Computed values

r2SCAN predicts that the Ba-Mg-Au compound BaMg4Au4 [#137] has a zz component of the Ba electric-field-gradient tensor in its principal axis system of -3.94 ×10²¹ V/m², an EFG asymmetry parameter η at the Ba site of 0.00, an absolute value of eQV_zz/h at the barium nucleus of 22.5 MHz, a position of the highest-frequency peak in the barium NQR spectrum of 11.2 MHz, a zz component of the Mg electric-field-gradient tensor in its principal axis system of 0.59 ×10²¹ V/m² and an EFG asymmetry parameter η at the Mg site of 0.90.
r2SCAN predicts that K2BiUO6 (potassium bismuth uranium oxide) [#83] has an ab-plane hole mass of 1.9 m_e and a hole effective mass along [001] of 18 m_e.
r²SCAN+U predicts that Li3MgNi3O8 (lithium magnesium nickel oxide) [#1] has a closest Ni–O contact distance of 1.84 Å, a closest Li–O contact distance of 1.95 Å and a closest Mg–O contact distance of 1.98 Å.
PBEsol gives Rh2In3Sn [Fmm2] a near-Fermi-level density of states (DOS, window half-width ≈ 0.4 eV) of 0.460 states/eV per atom, a G_VRH of 41.80 GPa, a Hill-averaged Young's modulus of 111.4 GPa, a highest phonon frequency at q = 0 for the cell used in the calculation of 227.5 1/cm, a Poisson's ratio (Voigt–Reuss–Hill average) of 0.333 and an aggregate compressional wave velocity VP of 4.178 km/s.
r2SCAN gives the Th-Pt-Ga compound ThPtGa [#189] a zz component of the Th electric-field-gradient tensor in its principal axis system of -18.1 ×10²¹ V/m², an absolute value of eQV_zz/h at the thorium nucleus of 1361 MHz, a position of the highest-frequency peak in the thorium NQR spectrum of 407 MHz, a zz component of the Ga electric-field-gradient tensor in its principal axis system of -3.94 ×10²¹ V/m² and an EFG asymmetry parameter η at the Ga site of 0.68.
r²SCAN+U shifted to the HSE06 gap predicts that SrCaCoP2O8 [#2] has a refractive index for 589 nm light polarised at an angle of 7° to the b-axis of 1.68, a real part of the refractive index at 589 nm with the electric field 37° off the a axis of 1.70 and a real part of the refractive index at 589 nm with the electric field 56° off the a axis of 1.71.
r²SCAN + spin-orbit coupling gives holes in the valence band of Ge2O3 [#148] a maximum power factor divided by relaxation time at 600 K with a Seebeck coefficient magnitude of at least 100 μV/K of 9.6 ×10¹⁰ W/(m K² s).
r2SCAN gives Ti2WAl [Fm-3m] a closest Ti–Al contact distance of 2.74 Å and a closest Ti–W contact distance of 2.74 Å.
RPA@r²SCAN gives ordered Al0.75Ga0.25N [#215] an E_form of -1.35 eV per atom.
r2SCAN gives La5Sn3O [I4/mcm] an unscreened plasma frequency of 1.40 eV, a Fermi velocity vF (rms) of 2.30 ×10⁵ m/s, a ρλ of 64.4 ×10⁻¹⁶ Ω m², a plasma frequency along the direction where it is lowest of 1.00 eV, a highest plasma frequency ωp in any direction of 1.56 eV and a ρλ product along the best axis of 54.3 ×10⁻¹⁶ Ω m².
PBEsol predicts that the Sr-Ca-Au-Al compound SrCaAuAl [#38] has an E_form of -0.46 eV per atom.
r2SCAN gives the Pr-Ni compound Pr2Ni15 [#166] a mass density of 8.91 g/cm^3, an energy above the lowest-energy combination of other phases of 69 meV/atom and a density of states at the Fermi level of 0.97 per eV per atom.
r2SCAN gives the (10-11) surface of Ni-Au-In compound NiAuIn2 [#164] (outermost layer half a plane of Ni, subsurface In) an E_surf of 1.05 J m-2.
HSE06 gives Sc_Sr in tetragonal TiSrO3 (1 in 8) (remark: doubtful) a net spin magnetization integrated over the cell of 0.251 μ_B and a maximum spin magnetic moment on a single atom of 0.026 μ_B.
r²SCAN+U predicts that GaV3O8 (gallium vanadium oxide) [#8] has a computed VBM–CBM gap of 0.66 eV.
r2SCAN predicts that Y8CuSe7 (yttrium copper selenide) [#225] has an unscreened plasma frequency of 3.42 eV, a Fermi velocity vF (rms) of 4.28 ×10⁵ m/s and a ρλ of 20.5 ×10⁻¹⁶ Ω m².